DFT results

Q: What does HSE06 + spin-orbit coupling give for holes in SrBa5Te6 (C2/m)?
A: The Seebeck coefficient S at T = 300 K and doping concentration 1e+18 cm⁻³ is 470 uV/K, the Seebeck coefficient S at T = 300 K and doping concentration 1e+19 cm⁻³ is 275 uV/K, the Seebeck coefficient S at T = 300 K and doping concentration 1e+20 cm⁻³ is 108 uV/K and the Seebeck coefficient S at T = 300 K and doping concentration 1e+21 cm⁻³ is 38 uV/K.

Task: estimate the the study of a defect in HSE06 (with r2SCAN's lattice and size correction) result for Nb on the Sn site (NbSn) in SnZn2SiAs4 (I-4).
Answer: donor level below the CBM (HSE06) 1.24 eV, defect acceptor charge transition level (CTL) relative to EV from the HSE06 hybrid functional 1.02 eV and deepest defect transition level measured from the nearer of the VBM and CBM (HSE06) 0.41 eV